DFT results

Compound & Space group & System & Method & Remark & Result \\
\hline
SrPdSn & P2$_1$/c, no. 14 & - & r²SCAN & - & mean Bader charge on strontium atoms 1.39 e; mean Bader charge on palladium atoms -1.02 e; mean Bader charge on tin atoms -0.37 e \\
zincblende ZnS & F$\bar{4}$3m, no. 216 & Ag$_{\mathrm{Zn}}$–V$_{\mathrm{Zn}}$ & r²SCAN & Ag_Zn–v_Zn can rearrange into a lower defect & binding energy (isolated defects minus complex) for (Ag$_{\mathrm{Zn}}$-V$_{\mathrm{Zn}}$)$^{-}$ formed from Ag$_{\mathrm{Zn}}^{-}$ + V$_{\mathrm{Zn}}^{0}$ 0.48 eV; binding energy (isolated defects minus complex) for (Ag$_{\mathrm{Zn}}$-V$_{\mathrm{Zn}}$)$^{2-}$ formed from Ag$_{\mathrm{Zn}}^{-}$ + V$_{\mathrm{Zn}}^{-}$ 0.03 eV; binding energy (isolated defects minus complex) for (Ag$_{\mathrm{Zn}}$-V$_{\mathrm{Zn}}$)$^{3-}$ formed from Ag$_{\mathrm{Zn}}^{-}$ + V$_{\mathrm{Zn}}^{2-}$ -0.89 eV \\
Ti$_{13}$S$_{24}$ & P$\bar{1}$, no. 2 & - & r²SCAN & - & C45 -5.8 GPa; C46 3.7 GPa; C56 0.4 GPa \\
CdRh$_2$Al & Fm$\bar{3}$m, no. 225 & with the lattice vectors of CdRh$_2$In & HISS & - & softest optical mode frequency at q = 0 (negative if unstable) 154.7 1/cm \\
BiAuOSe & P21 & - & r²SCAN & - & bulk/shear modulus ratio 1.67; longitudinal wave speed c$_L$ 1.96 km s⁻¹; shear wave velocity 1.13 km s⁻¹; Debye-averaged speed of sound 1.26 km s⁻¹; T$_D$ 132 K; minimum lattice thermal conductivity κ$_{min}$ 0.29 W/(m K) \\
V$_5$CrMn$_4$ & P4/mmm, no. 123 & - & r²SCAN & - & ΔE$_f$ -0.18 eV per atom \\
gamma-BiB$_3$O$_6$ & - & Cl$_{\mathrm{O}}$ defect, reduced coordinates (0.23, 0.58, 0.94), position 4e & r2SCAN with HSE06 band edges & further charges may be stable & unpaired-spin count for q = +1 0.00; unpaired-spin count for q = 0 1 \\
BaFeP & P4/nmm, no. 129 & - & r2SCAN+rVV10 & - & maximum ρλ over the transport axes 65.5 ×10⁻¹⁶ Ω m² \\
RbLaMgTe$_3$ & Cmcm, no. 63 & - & r2SCAN+rVV10 shifted to the HSE06 gap & - & calculated E$_{onset}$ − E$_g$ 0.18 eV; absorption threshold for vertical transitions at α = 10 μm⁻¹ 3.02 eV; α$_{direct}$ at λ = 589 nm 0.00 per μm; η$_{max}$ of an ideal 0.5 μm thick solar cell (direct transitions only) 8.8 % \\
Ba2MnTiSe6 & P-3m1 & - & r2SCAN+rVV10 & has imaginary modes; may be too low, without LO-TO splitting & ω$_{max}$ 303 1/cm \\
C$_{16}$H$_{14}$O$_7$ & P$\bar{1}$, no. 2 & - & r2SCAN+rVV10 & - & formation energy relative to the convex hull 260 meV atom⁻¹; energy of cohesion 5.10 eV per atom; theoretical density 1.49 g cm⁻³ \\
Ba$_2$CaWO$_6$(110) [I4/m]/PbS(100) [Fm$\bar{3}$m] heterostructure & - & - & r2SCAN+rVV10 with HSE06 band edges & - & hole barrier from the film into the substrate -3.05 eV; electron barrier from the substrate into the film 0.748 eV \\
Sr$_6$PtAg$_2$ & P2$_1$/c, no. 14 & - & r²SCAN & - & DOS(E$_F$) (with SOC) 0.62 per eV per atom \\
CaY$_2$Se$_2$S$_2$ & P2/m, no. 10 & - & r2SCAN+rVV10 & - & electric field gradient V$_{zz}$ at S -1.65 ×10²¹ V/m²; asymmetry parameter of the electric field gradient at S 0.71; absolute value of the nuclear quadrupole coupling constant of sulfur 2.77 MHz; frequency of the uppermost S NQR line 1.50 MHz \\
Ca$_2$Pd$_2$Zn & Immm, no. 71 & - & r²SCAN & metallic, and in good metals electrons carry most of the heat & Wiedemann–Franz estimate of κ$_e$ at T = 300 K 79 W/(m K); bulk/shear modulus ratio 2.37; longitudinal wave speed c$_L$ 4.37 km s⁻¹; shear wave velocity 2.27 km s⁻¹; Debye-averaged speed of sound 2.55 km s⁻¹; T$_D$ 274 K; minimum lattice thermal conductivity κ$_{min}$ 0.65 W/(m K) \\
HgW$_2$Te$_4$ & R$\bar{3}$m, no. 166 & - & r2SCAN+rVV10 & - & calculated minimum direct energy gap 1.18 eV \\
La3Au5Si2 & P4/mmm & - & r²SCAN & - & theoretical density 10.20 g cm⁻³; energy relative to the most stable decomposition products 230 meV atom⁻¹; energy of cohesion 4.47 eV per atom; density of states at the Fermi level 0.65 per eV per atom \\
CsPSSe$_2$ & Immm, no. 71 & uniaxial [100] strain of +0.8% & HSE06 & - & cell volume per atom 36.1 Å3/atom \\
C11H8BrN3O & P-1 & at 2 GPa & r2SCAN+rVV10 & doubtful & harmonic mean of the directional hole effective masses 2.024 m₀ \\
Nb$_{12}$InPbSi$_4$C$_6$ & P$\bar{6}$, no. 174 & - & r²SCAN & - & shear modulus 95 GPa; E-modulus 244 GPa \\
NiPdZn$_2$ & P4/mmm, no. 123 & - & r²SCAN & - & C11 241 GPa; C12 111 GPa; C13 152 GPa; C33 180 GPa; C44 101 GPa; C66 73.3 GPa \\
SrY$_4$Te$_6$ & Cmcm, no. 63 & - & r2SCAN+rVV10 & - & Sr 4d PDOS at E$_F$ (states/eV/Sr atom) 0.070; Y 4d PDOS at E$_F$ (states/eV/Y atom) 0.74; Te 5s PDOS at E$_F$ (states/eV/Te atom) 0.003; Te 5p PDOS at E$_F$ (states/eV/Te atom) 0.067 \\
Cr$_4$PtRh$_{11}$ & I4/mmm, no. 139 & - & r2SCAN+SOC & - & N(E) within ~0.4 eV of E$_F$ 1.010 states/eV per atom; largest single-site spin moment (m$_{max}$) 2.897 μ_B; largest single-atom μ$_{orb}$ (magnitude) 0.069 μ_B \\
Li3SbO3 & I-43m & - & r²SCAN & - & formation energy relative to the convex hull 34 meV atom⁻¹; energy of cohesion 4.14 eV per atom; theoretical density 4.01 g cm⁻³; heat of formation with spin-orbit effects included -1.884 eV per atom \\
CuNiF$_4$ & P2$_1$/c, no. 14 & - & r2SCAN+U & - & absolute value of the nuclear quadrupole coupling constant of nickel 2.91 MHz; frequency of the uppermost Ni NQR line 1.53 MHz \\
Mg3CrN3 & Cmcm & - & r²SCAN & - & electron effective mass along the a axis 0.68 m₀; effective electron mass in the c direction 2.3 m₀; electron effective mass along b 9.6 m₀ \\
Ca$_2$Pd$_3$InGa$_4$ & P$\bar{4}$m2, no. 115 & - & r²SCAN & - & ΔE$_f$ -0.66 eV per atom \\
Mg$_2$CoGa & P6$_3$/mmc, no. 194 & - & r²SCAN & metallic, and in good metals electrons carry most of the heat & bulk/shear modulus ratio 1.72; longitudinal wave speed c$_L$ 5.29 km s⁻¹; shear wave velocity 3.03 km s⁻¹; Debye-averaged speed of sound 3.37 km s⁻¹; T$_D$ 392 K; minimum lattice thermal conductivity κ$_{min}$ 0.97 W/(m K) \\
Y$_2$RuPtAl$_4$ & Amm2, no. 38 & - & r²SCAN & - & bandwidth of hyperbolic dispersion 0.00 eV; mean imaginary dielectric constant ε₂ due to interband transitions at wavelengths of 800 to 2500 nm 33 \\
SrPd & Cmcm, no. 63 & - & r²SCAN & - & electron-phonon coupling strength 0.11; Σλ_ν/λ for the three lowest phonon branches (ν = 1–3) 37 %; superconducting T$_c$ 0.00 K; anisotropic T$_c$ 0.00 K; renormalized Sommerfeld coefficient γ$_0$(1 + λ$_{ep}$) 1.4 mJ/(K² mol of formula units); electronic density of states N(E$_F$) for both spin directions 0.26 per eV per atom \\
Cs$_3$RbTe$_2$O$_8$ & P$\bar{3}$m1, no. 164 & - & r²SCAN & - & electric field gradient V$_{zz}$ at Rb -3.24 ×10²¹ V/m²; asymmetry parameter of the electric field gradient at Rb 0.00; absolute value of the nuclear quadrupole coupling constant of rubidium 10.5 MHz; frequency of the uppermost Rb NQR line 5.23 MHz; electric field gradient V$_{zz}$ at Te -3.53 ×10²¹ V/m²; asymmetry parameter of the electric field gradient at Te 0.00 \\
FrCrF$_6$ & R$\bar{3}$m, no. 166 & opposite spins on successive (10$\bar{1}$0) layers & r²SCAN & - & magnetization M 0.00 μ_B/atom \\